Computed values

PBE run on MnPtCo2Ni4 (#25) (remark: another spin order may be lower) finished: magnetic moment per formula unit = 7.88 μB
r2SCAN run on ScZrTa3C5 (#160) finished: magnetic moment = 0.00 μB per formula unit
PBE+U run on Cs4MnCu3F12 (#229) (remark: another spin order may be lower) finished: magnetic moment per formula unit = 2.0 μB
r2SCAN run on BaMnSc2S5 (#26) finished: total magnetic moment = 0.00 μB per formula unit
PBE run on CsCaSb (#129) finished: magnetic moment = 0.00 μB per formula unit
r2SCAN run on Ba2La4CuPtO10 (#65) finished: total magnetic moment = 1.00 μB per formula unit
r2SCAN run on Ag2BeSiO4 (I-4) finished: total magnetic moment = 0.00 μB per formula unit
HSE06+D3 run on beta-Cu2HgI4 (I-42m) finished: net magnetic moment = 0.00 μB/formula unit
PBE run on VReB2 (#38) finished: net moment per formula unit = 0.00 μB
PBE run on LiNd2AgAs4 (#115) (remark: another spin order may be lower) finished: magnetic moment = 5.98 μB per formula unit
r2SCAN+U run on CuMnVO4 (#63) finished: total spin moment = 0.00 μB per formula unit
r2SCAN+rVV10 run on LiCuFe2Se4 (#7) finished: magnetic moment = 0.00 μB/formula unit
PBEsol+SOC run on Ba2CuTeO6 (I4/mmm) (remark: other calculations of this phase find no net moment) finished: net magnetic moment = 0.80 μB/formula unit
PBE0 run on Li2Mg(CO3)2 (#2) finished: magnetic moment = 0.00 μB per formula unit
PBEsol run on La2NS (R-3m) finished: net moment = 0.00 μB/formula unit
LAK run on C15 GdIr2 finished: total magnetization = 7.00 μB per formula unit
PBE run on Sc2Co3Pd3 (#194) (remark: another spin order may be lower) finished: net moment per formula unit = 4.26 μB
r2SCAN+rVV10 run on CsAu2N (#227) finished: magnetic moment = 0.00 μB per formula unit
HSE06 run on AcOBr (#129) finished: net magnetic moment = 0.00 μB per formula unit
WC run on MgMnAu2 (#225) finished: magnetic moment = 4.02 μB per formula unit
r2SCAN run on Zr4H (#221) finished: total magnetic moment = 0.00 μB/formula unit
r2SCAN run on Ba2Sc4Cu11 (#164) finished: magnetic moment = 0.00 μB/formula unit
r2SCAN run on TiGa2Sn2 (#224) finished: net magnetic moment = 0.00 μB per formula unit
PBEsol run on CsKMnCl4Br2 (#119) (remark: another spin order may be lower) finished: total spin moment = 3.00 μB per formula unit